Simulation summary

| crystal | symmetry | functional | result |
|---|---|---|---|
| lead oxide (PbO₂) | Pnnm | MS1 | unit-cell volume (6 atoms) 86.95 Å³ |
| BaIrPH | P4/nmm | r2SCAN meta-GGA | unit cell volume (8 atoms) 153.1 Å³ |